Simulation summary

Compound; Symmetry; Method; Remark; Result
Mg₄Ir₇Ge₆ (magnesium iridium germanide); Im3̄m; r2SCAN; -; "distance to the convex hull 0.0 meV atom⁻¹; cohesion energy 5.18 eV/atom; electronic density of states at the Fermi level N(E_F) 0.40 per eV per atom; γ_bare 16.1 mJ/(mol K²); volumetric mass density 11.77 g/cc; SOC-corrected formation energy -0.470 eV/atom"
Ru2ZnSi; Fm-3m; r2SCAN; -; "distance to the convex hull 39 meV atom⁻¹; cohesion energy 5.05 eV/atom; electronic density of states at the Fermi level N(E_F) 0.82 per eV per atom; γ_bare 7.68 mJ/(mol K²); volumetric mass density 9.65 g/cc"
MnPd₁₄Ge (manganese palladium germanide); Amm2; r2SCAN; -; "distance to the convex hull 55 meV atom⁻¹; cohesion energy 4.19 eV/atom; electronic density of states at the Fermi level N(E_F) 1.23 per eV per atom; γ_bare 46.6 mJ/(mol K²); volumetric mass density 11.26 g/cc"
LaIr₂Ge₂ (lanthanum iridium germanide); I4/mmm; r2SCAN; -; "distance to the convex hull 10 meV atom⁻¹; cohesion energy 6.05 eV/atom; electronic density of states at the Fermi level N(E_F) 0.31 per eV per atom; γ_bare 3.65 mJ/(mol K²); volumetric mass density 11.86 g/cc; SOC-corrected formation energy -0.843 eV/atom"
MnCu6Zn2; C2/m; r2SCAN; -; "distance to the convex hull 24 meV atom⁻¹; cohesion energy 3.34 eV/atom; electronic density of states at the Fermi level N(E_F) 0.29 per eV per atom; γ_bare 6.03 mJ/(mol K²); volumetric mass density 8.55 g/cc"
Hf3Zr2Sn; Cmmm; r2SCAN; -; "distance to the convex hull 91 meV atom⁻¹; cohesion energy 5.81 eV/atom; electronic density of states at the Fermi level N(E_F) 0.66 per eV per atom; γ_bare 9.36 mJ/(mol K²); volumetric mass density 10.4 g/cc; SOC-corrected formation energy -0.195 eV/atom"
Nb₄Rh₅Ir intermetallic; P1̄; r2SCAN; -; "distance to the convex hull 46 meV atom⁻¹; cohesion energy 6.52 eV/atom; electronic density of states at the Fermi level N(E_F) 0.70 per eV per atom; γ_bare 16.5 mJ/(mol K²); volumetric mass density 11.7 g/cc; SOC-corrected formation energy -0.510 eV/atom"
AlZnIr₂Fe₂Ti₂; P4̄m2; r2SCAN; -; "distance to the convex hull 79 meV atom⁻¹; cohesion energy 5.33 eV/atom; electronic density of states at the Fermi level N(E_F) 0.25 per eV per atom; γ_bare 4.72 mJ/(mol K²); volumetric mass density 10.59 g/cc; SOC-corrected formation energy -0.576 eV/atom"
Fe₂RuZnN (iron ruthenium zinc nitride); P4/mmm; r2SCAN; -; "distance to the convex hull 86 meV atom⁻¹; cohesion energy 4.40 eV/atom; electronic density of states at the Fermi level N(E_F) 0.55 per eV per atom; γ_bare 6.55 mJ/(mol K²); volumetric mass density 8.38 g/cc"
BiSc₆Sb₂Se₃; C2/m; r2SCAN; -; "distance to the convex hull 44 meV atom⁻¹; cohesion energy 4.66 eV/atom; electronic density of states at the Fermi level N(E_F) 0.50 per eV per atom; γ_bare 14.0 mJ/(mol K²); volumetric mass density 5.75 g/cc; SOC-corrected formation energy -1.395 eV/atom"
Sc2ZrTiN4; P2/m; r2SCAN; -; "distance to the convex hull 35 meV atom⁻¹; cohesion energy 6.76 eV/atom; electronic density of states at the Fermi level N(E_F) 0.28 per eV per atom; γ_bare 5.36 mJ/(mol K²); volumetric mass density 5.36 g/cc"
LaFe₄Al intermetallic; Cmmm; r2SCAN; -; "distance to the convex hull 120 meV atom⁻¹; cohesion energy 4.40 eV/atom; electronic density of states at the Fermi level N(E_F) 0.61 per eV per atom; γ_bare 8.58 mJ/(mol K²); volumetric mass density 6.58 g/cc"
Ti₂Rh₅Ge (titanium rhodium germanide); Pbam; r2SCAN; -; "distance to the convex hull 0.0 meV atom⁻¹; cohesion energy 5.90 eV/atom; electronic density of states at the Fermi level N(E_F) 0.42 per eV per atom; γ_bare 8.00 mJ/(mol K²); volumetric mass density 10.15 g/cc"
Sc₂Cu₃ intermetallic; Fdd2; r2SCAN; -; "distance to the convex hull 58 meV atom⁻¹; cohesion energy 4.14 eV/atom; electronic density of states at the Fermi level N(E_F) 0.78 per eV per atom; γ_bare 9.25 mJ/(mol K²); volumetric mass density 5.77 g/cc"
IrAgZn₄ intermetallic; C2/m; r2SCAN; -; "distance to the convex hull 83 meV atom⁻¹; cohesion energy 2.77 eV/atom; electronic density of states at the Fermi level N(E_F) 0.29 per eV per atom; γ_bare 4.08 mJ/(mol K²); volumetric mass density 10.82 g/cc; SOC-corrected formation energy -0.120 eV/atom"
Sm2Co3Ge5; Ibam; r2SCAN; -; "distance to the convex hull 0.0 meV atom⁻¹; electronic density of states at the Fermi level N(E_F) 0.49 per eV per atom; γ_bare 11.6 mJ/(mol K²); volumetric mass density 8.45 g/cc; total magnetic moment μ_tot excluding 4f electrons 0.92 μB per formula unit"
Ti₃PtN (titanium platinum nitride); I4/mcm; r2SCAN; -; "distance to the convex hull 0.0 meV atom⁻¹; cohesion energy 6.26 eV/atom; electronic density of states at the Fermi level N(E_F) 0.48 per eV per atom; γ_bare 5.70 mJ/(mol K²); volumetric mass density 8.61 g/cc; SOC-corrected formation energy -1.360 eV/atom"
Sc4MgZnAl2; R-3m; r2SCAN; -; "distance to the convex hull 0.0 meV atom⁻¹; cohesion energy 3.69 eV/atom; electronic density of states at the Fermi level N(E_F) 0.63 per eV per atom; γ_bare 11.84 mJ/(mol K²); volumetric mass density 3.38 g/cc"
Ba₂ErCu₄O₈ (barium erbium copper oxide); Cmmm; r2SCAN; -; "distance to the convex hull 0.0 meV atom⁻¹; electronic density of states at the Fermi level N(E_F) 0.15 per eV per atom; γ_bare 5.2 mJ/(mol K²); volumetric mass density 6.85 g/cc; total magnetic moment μ_tot excluding 4f electrons 0.00 μB per formula unit"
V₄FeRu₅ intermetallic; P4/mmm; r2SCAN; -; "distance to the convex hull 8 meV atom⁻¹; cohesion energy 5.76 eV/atom; electronic density of states at the Fermi level N(E_F) 0.89 per eV per atom; γ_bare 21.1 mJ/(mol K²); volumetric mass density 9.50 g/cc"
Bi3AmRu4O14; R-3m; r2SCAN; -; "distance to the convex hull 8 meV atom⁻¹; cohesion energy 4.83 eV/atom; electronic density of states at the Fermi level N(E_F) 0.26 per eV per atom; γ_bare 13.4 mJ/(mol K²); volumetric mass density 9.04 g/cc; SOC-corrected formation energy -1.407 eV/atom"
TbSnGe; Cmcm; r2SCAN; 4f levels left out; "distance to the convex hull 0.0 meV atom⁻¹; electronic density of states at the Fermi level N(E_F) 0.40 per eV per atom; γ_bare 2.82 mJ/(mol K²); volumetric mass density 8.12 g/cc; SOC-corrected formation energy -0.697 eV/atom"
Zr₃Pd₄Cu₂ intermetallic; C2/m; r2SCAN; -; "distance to the convex hull 31 meV atom⁻¹; cohesion energy 5.17 eV/atom; electronic density of states at the Fermi level N(E_F) 0.40 per eV per atom; γ_bare 8.55 mJ/(mol K²); volumetric mass density 9.20 g/cc"
Mg₈PtAu₂ intermetallic; C2/m; r2SCAN; -; "distance to the convex hull 26 meV atom⁻¹; cohesion energy 2.88 eV/atom; electronic density of states at the Fermi level N(E_F) 0.33 per eV per atom; γ_bare 8.6 mJ/(mol K²); volumetric mass density 6.17 g/cc; SOC-corrected formation energy -0.502 eV/atom"
MgFeIr₆ intermetallic; P4/mmm; r2SCAN; -; "distance to the convex hull 82 meV atom⁻¹; cohesion energy 6.26 eV/atom; electronic density of states at the Fermi level N(E_F) 0.83 per eV per atom; γ_bare 15.68 mJ/(mol K²); volumetric mass density 18.13 g/cc; SOC-corrected formation energy -0.122 eV/atom"
Ba2Tb2Co4O11; P2; r2SCAN+U; -; "distance to the convex hull 63 meV atom⁻¹; electronic density of states at the Fermi level N(E_F) 0.08 per eV per atom; γ_bare 3.6 mJ/(mol K²); volumetric mass density 7.32 g/cc; total magnetic moment μ_tot excluding 4f electrons 1.19 μB per formula unit"
HfNi₆Al intermetallic; P4/mmm; r2SCAN; -; "distance to the convex hull 7 meV atom⁻¹; cohesion energy 5.19 eV/atom; electronic density of states at the Fermi level N(E_F) 0.52 per eV per atom; γ_bare 9.84 mJ/(mol K²); volumetric mass density 9.85 g/cc; SOC-corrected formation energy -0.458 eV/atom"
TiAsS; Immm; r2SCAN; -; "distance to the convex hull 61 meV atom⁻¹; cohesion energy 4.59 eV/atom; electronic density of states at the Fermi level N(E_F) 0.15 per eV per atom; γ_bare 1.08 mJ/(mol K²); volumetric mass density 5.09 g/cc"
Na₂NiRhO₄ (sodium nickel rhodium oxide); P2/m; r2SCAN+U; -; "distance to the convex hull 0.0 meV atom⁻¹; electronic density of states at the Fermi level N(E_F) 0.34 per eV per atom; γ_bare 6.40 mJ/(mol K²); volumetric mass density 5.39 g/cc"
V5CP2; Pbam; r2SCAN; -; "distance to the convex hull 11 meV atom⁻¹; cohesion energy 5.54 eV/atom; electronic density of states at the Fermi level N(E_F) 0.68 per eV per atom; γ_bare 12.88 mJ/(mol K²); volumetric mass density 5.89 g/cc"
Mg2ZnSn2; Ibam; r2SCAN; -; "distance to the convex hull 135 meV atom⁻¹; cohesion energy 2.31 eV/atom; electronic density of states at the Fermi level N(E_F) 0.36 per eV per atom; γ_bare 4.20 mJ/(mol K²); volumetric mass density 5.10 g/cc; SOC-corrected formation energy -0.032 eV/atom"
Y₄CTe; C2/c; r2SCAN; -; "distance to the convex hull 98 meV atom⁻¹; cohesion energy 5.05 eV/atom; electronic density of states at the Fermi level N(E_F) 0.65 per eV per atom; γ_bare 9.24 mJ/(mol K²); volumetric mass density 5.15 g/cc; SOC-corrected formation energy -0.653 eV/atom"